## ZnGa2SnN4 (Pc, No. 7)
Boltzmann equation in r2SCAN results
share of the lattice thermal conductivity that is tunnelling between modes at 300 K by the Boltzmann equation in r2SCAN: 0.20 %
ratio of the best direction's lattice thermal conductivity to the worst's at 300 K by the Boltzmann equation in r2SCAN: 1.12
lattice thermal conductivity in its worst direction at 300 K by the Boltzmann equation in r2SCAN: 59.75 W/(m K)
mean width of the phonons, as a share of their frequency, at 300 K by the Boltzmann equation in r2SCAN: 0.37 %
mean lattice thermal conductivity in r2SCAN at 300 K: 62.3 W/(m K)

## PuBr3-type DyCl3
Boltzmann equation in r2SCAN+rVV10 results
share of the lattice thermal conductivity that is tunnelling between modes at 300 K by the Boltzmann equation in r2SCAN: 4.40 %
ratio of the best direction's lattice thermal conductivity to the worst's at 300 K by the Boltzmann equation in r2SCAN: 5.73
lattice thermal conductivity in r2SCAN with dispersion forces at 300 K in the worst direction: 0.928 W/(m K)
mean width of the phonons, as a share of their frequency, in r2SCAN with dispersion forces at 300 K: 2.8 %
mean lattice thermal conductivity at 300 K by the Boltzmann equation in r2SCAN: 3.17 W/(m K)

## Ag2GaAlS4 (I-4, No. 82)
Boltzmann equation in r2SCAN results
share of the lattice thermal conductivity that is tunnelling between modes at 300 K by the Boltzmann equation in r2SCAN: 13.00 %
ratio of the lattice thermal conductivity in r2SCAN at 300 K in the best direction to that in the worst: 1.25
lattice thermal conductivity in r2SCAN at 300 K in the worst direction: 0.83 W/(m K)
mean width of the phonons, as a share of their frequency, in r2SCAN at 300 K: 3.8 %
mean lattice thermal conductivity at 300 K by the Boltzmann equation in r2SCAN: 0.97 W/(m K)

## InTa3O9 (P2_1/m, No. 11)
Boltzmann equation in r2SCAN results
share of the lattice thermal conductivity that is tunnelling between modes at 300 K by the Boltzmann equation in r2SCAN: 26.98 %
ratio of the best direction's lattice thermal conductivity to the worst's at 300 K by the Boltzmann equation in r2SCAN: 2.12
lattice thermal conductivity in r2SCAN at 300 K in the worst direction: 1.88 W/(m K)
mean width of the phonons, as a share of their frequency, at 300 K by the Boltzmann equation in r2SCAN: 3.67 %
mean lattice thermal conductivity at 300 K by the Boltzmann equation in r2SCAN: 2.79 W/(m K)

## chalcopyrite MgSnAs2 (I-42d)
Boltzmann equation in r2SCAN+rVV10 results
share of the lattice thermal conductivity that is tunnelling between modes at 300 K by the Boltzmann equation in r2SCAN: 0.93 %
ratio of the best direction's lattice thermal conductivity to the worst's at 300 K by the Boltzmann equation in r2SCAN: 1.04
lattice thermal conductivity in its worst direction at 300 K by the Boltzmann equation in r2SCAN: 12.90 W/(m K)
mean width of the phonons, as a share of their frequency, at 300 K by the Boltzmann equation in r2SCAN: 0.77 %
mean lattice thermal conductivity in r2SCAN with dispersion forces at 300 K: 13.1 W/(m K)

## ZnGeAsP (I2_12_12_1, No. 24)
Boltzmann equation in r2SCAN results
share of the lattice thermal conductivity that is tunnelling between modes at 300 K by the Boltzmann equation in r2SCAN: 0.00 %
ratio of the lattice thermal conductivity in r2SCAN at 300 K in the best direction to that in the worst: 1.05
lattice thermal conductivity in r2SCAN at 300 K in the worst direction: 22.28 W/(m K)
mean width of the phonons, as a share of their frequency, in r2SCAN at 300 K: 0.7 %
mean lattice thermal conductivity at 300 K by the Boltzmann equation in r2SCAN: 22.66 W/(m K)

## YAP (YAlO3)
Boltzmann equation in r2SCAN+rVV10 results
share of the lattice thermal conductivity that is tunnelling between modes at 300 K by the Boltzmann equation in r2SCAN: 5.06 %
ratio of the best direction's lattice thermal conductivity to the worst's at 300 K by the Boltzmann equation in r2SCAN: 1.25
lattice thermal conductivity in its worst direction at 300 K by the Boltzmann equation in r2SCAN: 10.37 W/(m K)
mean width of the phonons, as a share of their frequency, at 300 K by the Boltzmann equation in r2SCAN: 1.46 %
mean lattice thermal conductivity in r2SCAN with dispersion forces at 300 K: 12.0 W/(m K)
measured: thermal conductivity 11 W/(m K) (orthorhombic, single crystal, 300 K, undoped)

## Zn3InAlO6 (R3m, No. 160)
Boltzmann equation in r2SCAN results
share of the lattice thermal conductivity that is tunnelling between modes at 300 K by the Boltzmann equation in r2SCAN: 0.87 %
ratio of the best direction's lattice thermal conductivity to the worst's at 300 K by the Boltzmann equation in r2SCAN: 2.03
lattice thermal conductivity in its worst direction at 300 K by the Boltzmann equation in r2SCAN: 15.18 W/(m K)
mean width of the phonons, as a share of their frequency, at 300 K by the Boltzmann equation in r2SCAN: 1.02 %
mean lattice thermal conductivity in r2SCAN at 300 K: 25.6 W/(m K)

## LaGeH (Cmcm, No. 63)
Boltzmann equation in r2SCAN results
share of the lattice thermal conductivity that is tunnelling between modes at 300 K by the Boltzmann equation in r2SCAN: 0.67 %
mean width of the phonons, as a share of their frequency, at 300 K by the Boltzmann equation in r2SCAN: 0.77 %

## CuBe3AlO5 (P3m1, No. 156)
Boltzmann equation in r2SCAN results
share of the lattice thermal conductivity that is tunnelling between modes at 300 K by the Boltzmann equation in r2SCAN: 0.20 %
ratio of the best direction's lattice thermal conductivity to the worst's at 300 K by the Boltzmann equation in r2SCAN: 3.37
lattice thermal conductivity in its worst direction at 300 K by the Boltzmann equation in r2SCAN: 34.32 W/(m K)
mean width of the phonons, as a share of their frequency, at 300 K by the Boltzmann equation in r2SCAN: 0.40 %
mean lattice thermal conductivity at 300 K by the Boltzmann equation in r2SCAN: 88.54 W/(m K)

## alpha-BaAlF5
Boltzmann equation in r2SCAN results
share of the lattice thermal conductivity that is tunnelling between modes at 300 K by the Boltzmann equation in r2SCAN: 19.07 %
ratio of the lattice thermal conductivity in r2SCAN at 300 K in the best direction to that in the worst: 1.34
lattice thermal conductivity in r2SCAN at 300 K in the worst direction: 1.42 W/(m K)
mean width of the phonons, as a share of their frequency, in r2SCAN at 300 K: 2.9 %
mean lattice thermal conductivity at 300 K by the Boltzmann equation in r2SCAN: 1.62 W/(m K)

## rhombohedral InSe
Boltzmann equation in r2SCAN+rVV10 results
share of the lattice thermal conductivity that is tunnelling between modes at 300 K by the Boltzmann equation in r2SCAN: 0.41 %
ratio of the best direction's lattice thermal conductivity to the worst's at 300 K by the Boltzmann equation in r2SCAN: 7.07
lattice thermal conductivity in its worst direction at 300 K by the Boltzmann equation in r2SCAN: 1.62 W/(m K)
mean width of the phonons, as a share of their frequency, at 300 K by the Boltzmann equation in r2SCAN: 0.90 %
mean lattice thermal conductivity in r2SCAN with dispersion forces at 300 K: 8.17 W/(m K)
measured: thermal conductivity 10.42 W/(m K) (γ, in the basal plane)

## rhombohedral LaGaO3 (R-3c, No. 167)
Boltzmann equation in r2SCAN results
share of the lattice thermal conductivity that is tunnelling between modes at 300 K by the Boltzmann equation in r2SCAN: 15.54 %
ratio of the best direction's lattice thermal conductivity to the worst's at 300 K by the Boltzmann equation in r2SCAN: 1.29
lattice thermal conductivity in r2SCAN at 300 K in the worst direction: 3.10 W/(m K)
mean width of the phonons, as a share of their frequency, at 300 K by the Boltzmann equation in r2SCAN: 3.73 %
mean lattice thermal conductivity at 300 K by the Boltzmann equation in r2SCAN: 3.42 W/(m K)

## CuPN2 (I-42d, No. 122)
Boltzmann equation in r2SCAN results
share of the lattice thermal conductivity that is tunnelling between modes at 300 K by the Boltzmann equation in r2SCAN: 2.14 %
ratio of the best direction's lattice thermal conductivity to the worst's at 300 K by the Boltzmann equation in r2SCAN: 1.22
lattice thermal conductivity in its worst direction at 300 K by the Boltzmann equation in r2SCAN: 14.03 W/(m K)
mean width of the phonons, as a share of their frequency, at 300 K by the Boltzmann equation in r2SCAN: 2.36 %
mean lattice thermal conductivity in r2SCAN at 300 K: 15.06 W/(m K)

## Gd3ScO6 (Cmc21)
Boltzmann equation in r2SCAN results
share of the lattice thermal conductivity that is tunnelling between modes at 300 K by the Boltzmann equation in r2SCAN: 10.00 %
mean width of the phonons, as a share of their frequency, at 300 K by the Boltzmann equation in r2SCAN: 2.50 %

## SiAsS (P-1, No. 2)
Boltzmann equation in r2SCAN+D4 results
share of the lattice thermal conductivity that is tunnelling between modes at 300 K by the Boltzmann equation in r2SCAN: 0.66 %
mean lattice thermal conductivity at 300 K by the Boltzmann equation in r2SCAN: 9.32 W/(m K)
mean width of the phonons, as a share of their frequency, in r2SCAN with dispersion forces at 300 K: 0.9 %
lattice thermal conductivity in its worst direction at 300 K by the Boltzmann equation in r2SCAN: 1.29 W/(m K)
ratio of the lattice thermal conductivity in r2SCAN with dispersion forces at 300 K in the best direction to that in the worst: 15.1